{"formula": "LiGe", "sg": "Cmcm", "xc": "r²SCAN", "cell volume V [Å³]": 146.1, "number of formula units Z": 4}
{"formula": "CdHgSSe", "sg": "Pmm2", "xc": "r²SCAN", "cell volume V [Å³]": 110.0, "number of formula units Z": 1}
{"formula": "Ti2W3Sn", "sg": "Cmmm", "xc": "PET-OMat-S (machine-learned potential)", "volume of the unit cell (12 atoms) [Å³]": 201.9}
{"formula": "CsPm3F10", "sg": "Fm-3m", "xc": "r²SCAN", "unit cell volume (Z = 8) [Å³]": 1745, "volume per atom [Å³]": 15.58}